Computed values

When EuLu3Al4 (I4/mmm, tetragonal) is calculated with GGA-PBE, the volume of the unit cell is 363.2 Å³ and the number of atoms in the cell is 16.
When Y3GaO6 (Cmc21) is calculated with N12, the volume of the conventional unit cell (40 atoms) is 517.2 Å³.
When La4Sc4Ge4CN (Cmmm, orthorhombic) is calculated with GGA-PBEsol, the volume of the conventional unit cell is 612.3 Å³, the number of formula units Z is 2 and the volume per atom is 21.87 Å³.
We ran SevenNet-l3i5 (machine-learned potential) on RbKTl2Au4Te4 (C2/m, monoclinic) and found that its unit cell volume is 795.9 Å³ and its number of atoms in the cell is 24.
When NaLiCdTiO4 (I-4, tetragonal) is calculated with MS-PBEl, the unit cell volume (Z = 2) is 221.6 Å³ and the volume per atom is 13.85 Å³.
We ran HSE on Hf6O (P-31m) and found that its volume of the unit cell (Z = 1) is 137.6 Å³.
When Al (Fm-3m) is calculated with LDA, the cell volume is 63.02 Å³, the number of atoms in the cell is 4 and the volume per atom is 15.76 Å³.
We ran r2SCAN+rVV10 on La3SnSi (I4/mcm, tetragonal) and found that its volume of the conventional unit cell (Z = 16) is 2410 Å³.
When LiBiMg4Te3 (R3m, rhombohedral) is calculated with r2SCAN+rVV10, the unit cell volume (hexagonal axes, Z = 3) is 839.4 Å³.
When CoGa3 (P42/mnm, tetragonal) is calculated with GGA-PBEsol, the volume of the unit cell (Z = 4) is 244.5 Å³ and the volume per atom is 15.28 Å³.
We ran rev-vdW-DF2 on Mo2S3Se (P3m1, trigonal) and found that its unit cell volume is 110.8 Å³ and its number of formula units Z is 1.
We ran GGA-PBE on cubic GeS (Fm-3m, cubic) and found that its unit cell volume is 160.6 Å³ and its number of atoms in the cell is 8.